LDA gives the cadmium yttrium nitride CdY3N in Pm-3m a volume of the conventional unit cell (5 atoms) of 105.2 Å³. GGA-PBE predicts that the barium bismuth vanadium oxide Ba2BiVO6 in P4/mmm has a unit-cell volume of 152.4 Å³ and a number of atoms in the cell of 10. SevenNet-0 (machine-learned potential) gives BiNbO4 (bismuth niobate) in P2/c a unit cell volume of 167.4 Å³ and a number of formula units Z of 2. HSEsol gives vysotskite (palladium sulfide) in P42/m a volume of the conventional unit cell of 267.5 Å³ and a number of formula units Z of 8. MACE-MPA-0 (machine-learned potential) gives the beryllium zinc oxide BeZn3O4 in I-42m a volume of the conventional unit cell (Z = 2) of 172.9 Å³. AM05 predicts that the zinc lanthanum silicide Zn2LaSi2 in P4/mmm has a volume of the conventional unit cell of 90.55 Å³, a number of atoms in the cell of 5 and a volume per atom of 18.11 Å³. r²SCAN predicts that Cu2CdSiSeTe3 in Cm has a volume of the unit cell (16 atoms) of 424.5 Å³ and a volume per atom of 26.53 Å³. r²SCAN gives Pb2CdBi2 intermetallic in I4/mmm (remark: doubtful: it relaxed to a cell whose proportions differ from the given one's by over 8%) a cell volume of 375.0 Å³, a number of atoms in the cell of 10 and a volume per atom of 37.50 Å³. r2SCAN+rVV10 gives the barium scandium zirconium sulfide BaSc2ZrS6 in P312 a conventional cell volume of 267.7 Å³, a number of formula units Z of 1 and a volume per atom of 26.77 Å³. GGA-PBEsol predicts that the titanium niobium oxide TiNbO4 in P-421m has a volume of the unit cell (12 atoms) of 132.7 Å³. HSE gives the hafnium niobium oxide Hf4Nb2O13 in Ima2 a cell volume of 802.6 Å³ and a number of atoms in the cell of 76. r²SCAN predicts that the indium zirconium nitride In6Zr9N13 in R3m has a cell volume V (hexagonal axes) of 1287 Å³ and a number of atoms in the cell of 84. r²SCAN predicts that CsTl3Sn intermetallic in Cmcm has a unit cell volume of 726.0 Å³ and a number of formula units Z of 4. r2SCAN+D3(BJ) gives the molybdenum vanadium rhenium sulfide Mo2VReS8 in Imm2 a unit cell volume of 420.6 Å³ and a number of formula units Z of 2. r²SCAN gives AgInSe2 (silver indium selenide) in R-3m a volume of the conventional unit cell (hexagonal axes) of 270.8 Å³ and a number of formula units Z of 3. r2SCAN+U predicts that the lanthanum nickel oxide La4Ni2O9 in P2/c has a unit cell volume (30 atoms) of 383.7 Å³.